PdSeTl (C2/m) was studied in r2SCAN+rVV10, where its energy above the ground-state hull equals 37 meV atom⁻¹, its cohesive energy equals 3.54 eV/atom, its Fermi-level density of states equals 0.12 per eV per atom, its unrenormalised electronic heat capacity coefficient equals 0.84 mJ/(mol K²), its density equals 8.99 g/cm^3 and its ΔH_f (incl. SOC) equals -0.349 eV/atom. Cr2Cu5O10 (P-1) was studied in r2SCAN, where its energy above the ground-state hull equals 49 meV atom⁻¹, its cohesive energy equals 4.44 eV/atom, its Fermi-level density of states equals 0.16 per eV per atom, its unrenormalised electronic heat capacity coefficient equals 6.6 mJ/(mol K²) and its density equals 4.73 g/cm^3. Cr4Ni15Zn (P4/mmm) was studied in r2SCAN, where its energy above the ground-state hull equals 16 meV atom⁻¹, its cohesive energy equals 4.27 eV/atom, its Fermi-level density of states equals 1.00 per eV per atom, its unrenormalised electronic heat capacity coefficient equals 47.0 mJ/(mol K²) and its density equals 8.73 g/cm^3. Br6Se8Ta3 (P-1) was studied in r2SCAN+rVV10, where its energy above the ground-state hull equals 0.0 meV atom⁻¹, its cohesive energy equals 4.04 eV/atom, its Fermi-level density of states equals 0.06 per eV per atom, its unrenormalised electronic heat capacity coefficient equals 2.2 mJ/(mol K²), its density equals 5.75 g/cm^3 and its ΔH_f (incl. SOC) equals -0.774 eV/atom. Al5Rh6Ti (Cmmm) was studied in r2SCAN, where its energy above the ground-state hull equals 10 meV atom⁻¹, its cohesive energy equals 5.73 eV/atom, its Fermi-level density of states equals 0.40 per eV per atom, its unrenormalised electronic heat capacity coefficient equals 11.3 mJ/(mol K²) and its density equals 8.21 g/cm^3. Measurements on SrFe2P2 (I4/mmm) find a Sommerfeld coefficient of 11.6 mJ/(mol K²) (heat capacity). Within r2SCAN, SrFe2P2 (I4/mmm) is found to have an energy above the ground-state hull of 0.0 meV atom⁻¹, a cohesive energy of 4.37 eV/atom, a Fermi-level density of states of 0.14 per eV per atom, an unrenormalised electronic heat capacity coefficient of 1.65 mJ/(mol K²) and a density of 4.89 g/cm^3. Within r2SCAN, V6FeIr (Amm2) is found to have an energy above the ground-state hull of 52 meV atom⁻¹, a cohesive energy of 5.25 eV/atom, a Fermi-level density of states of 0.59 per eV per atom, an unrenormalised electronic heat capacity coefficient of 11.20 mJ/(mol K²), a density of 8.85 g/cm^3 and a ΔH_f (incl. SOC) of -0.276 eV/atom. Within r2SCAN, Al12La4Ni (Im-3m) is found to have an energy above the ground-state hull of 114 meV atom⁻¹, a cohesive energy of 4.15 eV/atom, a Fermi-level density of states of 0.28 per eV per atom, an unrenormalised electronic heat capacity coefficient of 11.1 mJ/(mol K²) and a density of 4.44 g/cm^3. Within r2SCAN, CCuY (C2/m) is found to have an energy above the ground-state hull of 72 meV atom⁻¹, a cohesive energy of 5.50 eV/atom, a Fermi-level density of states of 0.40 per eV per atom, an unrenormalised electronic heat capacity coefficient of 2.82 mJ/(mol K²) and a density of 5.95 g/cm^3. AsCl12La7 (R-3) was studied in r2SCAN+rVV10, where its energy above the ground-state hull equals 71 meV atom⁻¹, its cohesive energy equals 4.85 eV/atom, its Fermi-level density of states equals 0.28 per eV per atom, its unrenormalised electronic heat capacity coefficient equals 13.0 mJ/(mol K²) and its density equals 3.91 g/cm^3. Y2Hf3Ge4 (P41212) was studied in r2SCAN, where its energy above the ground-state hull equals 0.0 meV atom⁻¹, its cohesive energy equals 5.66 eV/atom, its Fermi-level density of states equals 0.58 per eV per atom, its unrenormalised electronic heat capacity coefficient equals 12.24 mJ/(mol K²), its density equals 9.07 g/cm^3 and its ΔH_f (incl. SOC) equals -0.903 eV/atom. As5La8S3 (R-3m) was studied in r2SCAN+rVV10, where its energy above the ground-state hull equals 2 meV atom⁻¹, its cohesive energy equals 5.75 eV/atom, its Fermi-level density of states equals 0.34 per eV per atom, its unrenormalised electronic heat capacity coefficient equals 13.0 mJ/(mol K²) and its density equals 5.89 g/cm^3. Al4Au3Ca2Pd (P-4m2) was studied in r2SCAN, where its energy above the ground-state hull equals 34 meV atom⁻¹, its cohesive energy equals 4.02 eV/atom, its Fermi-level density of states equals 0.45 per eV per atom, its unrenormalised electronic heat capacity coefficient equals 10.6 mJ/(mol K²), its density equals 7.44 g/cm^3 and its ΔH_f (incl. SOC) equals -0.754 eV/atom. Within r2SCAN, NSc4 (C2/c) is found to have an energy above the ground-state hull of 99 meV atom⁻¹, a cohesive energy of 4.96 eV/atom, a Fermi-level density of states of 0.84 per eV per atom, an unrenormalised electronic heat capacity coefficient of 9.90 mJ/(mol K²) and a density of 3.25 g/cm^3. Ti3VTe8 (R-3m) was studied in r2SCAN+rVV10, where its energy above the ground-state hull equals 37 meV atom⁻¹, its cohesive energy equals 4.03 eV/atom, its Fermi-level density of states equals 0.44 per eV per atom, its unrenormalised electronic heat capacity coefficient equals 12.6 mJ/(mol K²), its density equals 6.03 g/cm^3 and its ΔH_f (incl. SOC) equals -0.720 eV/atom. Within r2SCAN, Sc8Zn2In (C2/m) is found to have an energy above the ground-state hull of 49 meV atom⁻¹, a cohesive energy of 3.67 eV/atom, a Fermi-level density of states of 0.80 per eV per atom, an unrenormalised electronic heat capacity coefficient of 20.7 mJ/(mol K²) and a density of 4.15 g/cm^3. Ca3In4Rh4 (I-43m) was studied in r2SCAN, where its energy above the ground-state hull equals 67 meV atom⁻¹, its cohesive energy equals 3.95 eV/atom, its Fermi-level density of states equals 0.45 per eV per atom, its unrenormalised electronic heat capacity coefficient equals 11.7 mJ/(mol K²) and its density equals 6.41 g/cm^3. Within r2SCAN, CaIrZr (P4/nmm) is found to have an energy above the ground-state hull of 18 meV atom⁻¹, a cohesive energy of 5.60 eV/atom, a Fermi-level density of states of 1.20 per eV per atom, an unrenormalised electronic heat capacity coefficient of 8.49 mJ/(mol K²), a density of 7.25 g/cm^3 and a ΔH_f (incl. SOC) of -0.625 eV/atom. V5Ga2C3 (R-3m) was studied in r2SCAN, where its energy above the ground-state hull equals 0.0 meV atom⁻¹, its cohesive energy equals 5.78 eV/atom, its Fermi-level density of states equals 0.51 per eV per atom, its unrenormalised electronic heat capacity coefficient equals 12.0 mJ/(mol K²) and its density equals 6.38 g/cm^3. Within r2SCAN, MnMo4 (I4/m) is found to have an energy above the ground-state hull of 70 meV atom⁻¹, a cohesive energy of 5.08 eV/atom, a Fermi-level density of states of 0.72 per eV per atom, an unrenormalised electronic heat capacity coefficient of 8.50 mJ/(mol K²) and a density of 9.55 g/cm^3. Within r2SCAN, Ga3Ni4Ta (R-3m) is found to have an energy above the ground-state hull of 76 meV atom⁻¹, a cohesive energy of 4.71 eV/atom, a Fermi-level density of states of 0.54 per eV per atom, an unrenormalised electronic heat capacity coefficient of 10.16 mJ/(mol K²), a density of 10.33 g/cm^3 and a ΔH_f (incl. SOC) of -0.328 eV/atom. NaV2Br8 (C2/m) was studied in r2SCAN+U+rVV10, where its energy above the ground-state hull equals 109 meV atom⁻¹, its Fermi-level density of states equals 0.29 per eV per atom, its unrenormalised electronic heat capacity coefficient equals 7.5 mJ/(mol K²) and its density equals 3.53 g/cm^3. Within r2SCAN, CuLa2Pt2 (C2/m) is found to have an energy above the ground-state hull of 64 meV atom⁻¹, a cohesive energy of 5.58 eV/atom, a Fermi-level density of states of 0.53 per eV per atom, an unrenormalised electronic heat capacity coefficient of 6.30 mJ/(mol K²), a density of 10.47 g/cm^3 and a ΔH_f (incl. SOC) of -0.928 eV/atom. Within r2SCAN+rVV10, K2Ni2Se5 (C2/c) is found to have an energy above the ground-state hull of 96 meV atom⁻¹, a cohesive energy of 3.41 eV/atom, a Fermi-level density of states of 0.41 per eV per atom, an unrenormalised electronic heat capacity coefficient of 8.82 mJ/(mol K²) and a density of 4.57 g/cm^3.